| Compound | Symmetry | Theory | Phonon contribution to the entropy (T = 50 K) [J/(mol K)] | Phonon contribution to the entropy (T = 100 K) [J/(mol K)] | Phonon contribution to the entropy (T = 200 K) [J/(mol K)] | Phonon contribution to the entropy (T = 298 K) [J/(mol K)] | Phonon contribution to the entropy (T = 600 K) [J/(mol K)] | Phonon contribution to the entropy (T = 1000 K) [J/(mol K)] | observed |
|---|---|---|---|---|---|---|---|---|---|
| cubic MnRh2Se4 | Fd-3m, #227 | r2SCAN | 18.2 | 67.2 | 157.5 | 220.5 | 338.8 | 427.0 | - |
| rhombohedral Sr7Zr(BO3)6 | R-3, #148 | r2SCAN | 58 | 195 | 451 | 650 | 1088 | 1459 | - |
| CrTa2F12 | P-1 | r2SCAN+U+rVV10 | 51 | 136 | 285 | 398 | 630 | 814 | - |
| α-Dy2S3 | - | r2SCAN | 15.5 | 50.5 | 113.0 | 157.0 | 240.5 | 303.5 | - |
| tetragonal BiNiTaO6 | P42nm, #102 | r2SCAN+U | 12.6 | 45.9 | 118.8 | 180.9 | 316.8 | 426.6 | - |
| tetragonal Mg4MnTe4S | I-4, #82 | r2SCAN+rVV10 | 60 | 142 | 272 | 362 | 530 | 656 | - |
| tetragonal CaAgScF6 | P42nm, #102 | r2SCAN | 33.3 | 88.2 | 186.3 | 260.1 | 405.9 | 517.5 | - |
| tetragonal Yb2AlSi2 | P4/mbm, #127 | r2SCAN | 16.0 | 52.0 | 114.5 | 158.5 | 242.0 | 304.5 | - |
| monoclinic Na3FeF6 | - | r2SCAN+U | 21 | 74 | 179 | 260 | 422 | 546 | - |
| hexagonal ScCuGe | P-62m, #189 | r2SCAN | 6.3 | 27.6 | 66.6 | 93.6 | 144.0 | 181.8 | - |
| beta-HgS | F-43m | r2SCAN+rVV10 | 26.4 | 45.4 | 72.4 | 90.6 | 124.4 | 149.6 | standard entropy = 83.3 J/(mol K) (β (metacinnabar, zincblende), 298 K) |
| KNiGa2(PO4)3·2H2O | C2/c | r2SCAN+U | 32 | 110 | 265 | 400 | 712 | 985 | - |
| orthorhombic ordered Mg0.5Zn0.5Te | Pmn21, #31 | r2SCAN+rVV10 | 14.0 | 33.0 | 61.0 | 79.4 | 113.4 | 138.6 | - |
| tetragonal Sr4SbAsO | I4mm, #107 | r2SCAN+rVV10 | 40.6 | 111.3 | 210.7 | 275.8 | 394.1 | 482.3 | - |
| Ca3MgSn2 | Ibam | r2SCAN | 30.0 | 88.2 | 174.6 | 231.0 | 333.0 | 409.2 | - |
| Sr3Fe2O5Cl2 | I4/mmm | r2SCAN+U | 25 | 92 | 218 | 314 | 506 | 655 | - |
| hexagonal Ba3Ca3As4P2 | P-62m, #189 | r2SCAN+rVV10 | 60 | 175 | 346 | 457 | 661 | 814 | - |
| gamma-PdCl2 | - | r2SCAN+rVV10 | 12.9 | 34.2 | 70.5 | 96.6 | 146.4 | 184.2 | PdCl2 (phase not stated): standard entropy = 105 J/(mol K) (298 K) |
| monoclinic Al4SnS7 | Pc, #7 | r2SCAN | 34 | 98 | 218 | 313 | 505 | 654 | - |
| tetragonal Rb2MnBr4 | I4/mmm, #139 | r2SCAN+U+rVV10 | 83.3 | 174.3 | 285.6 | 353.5 | 473.9 | 562.8 | - |
| HfMnSi | Pnma | r2SCAN | 5.4 | 22.5 | 56.1 | 81.3 | 130.5 | 168.0 | - |
| eldfellite (NaFe(SO4)2) | - | r2SCAN+U | 18 | 62 | 148 | 218 | 378 | 516 | - |
| CrNbF6 | P-1 | r2SCAN+U | 22.4 | 68.0 | 149.6 | 212.0 | 338.4 | 437.6 | - |
| SrPdVO5 | P-1 | r2SCAN | 12.0 | 45.6 | 114.4 | 170.4 | 289.6 | 385.6 | - |